First-principles data

We ran r2SCAN on monoclinic Ru3Sr2O8 [#12] and found that its total spin moment is 0.00 μB/formula unit.

We ran mBEEF on cubic Laves phase Pt2Eu and found that its net moment per formula unit is 7.07 μB.

We ran r2SCAN+U on monoclinic VCrTlCl6 [#12] and found that its magnetic moment per formula unit is 0.00 μB.

When cubic GaCu2Mn [#225] is calculated with LDA, the net moment is 3.31 μB/formula unit.

We ran r2SCAN on trigonal SnPbHf5B8 [#156] and found that its net magnetic moment is 0.00 μB per formula unit.

We ran r2SCAN on TmFeH4 [Cmcm] (remark: 4f moments left out) and found that its net magnetic moment is 1.00 μB/formula unit.

When monoclinic GaTl3Ba2 [#11] is calculated with r2SCAN, the magnetic moment is 0.00 μB/formula unit.

We ran r2SCAN on D022-Ni3Ti and found that its total magnetic moment per formula unit is 0.14 μB.

We ran r2SCAN on tetragonal Pd3MgSc [#107] and found that its magnetic moment per formula unit is 0.00 μB.

When L10 InMg is calculated with r2SCAN, the magnetic moment is 0.00 μB per formula unit.

When tetragonal Cr16Bi2PbAg4CaO56 [#79] is calculated with r2SCAN, the total magnetic moment is 0.00 μB per formula unit.

We ran r2SCAN+rVV10 on monoclinic SnAu2HgSe4 [#7] and found that its magnetic moment per formula unit is 0.00 μB.

We ran r2SCAN+rVV10 on monoclinic HfAl2Te5 [#12] and found that its magnetic moment is 0.00 μB/formula unit.

When triclinic PdNa2IBr6 [#1] is calculated with r2SCAN+rVV10, the total spin moment per formula unit is 0.00 μB.

We ran r2SCAN+rVV10 on trigonal PdNa2Br6 [#162] and found that its total magnetic moment is 0.00 μB/formula unit.

We ran r2SCAN on rhombohedral Fe4Bi2O9 [#167] and found that its magnetic moment per formula unit is 0.00 μB.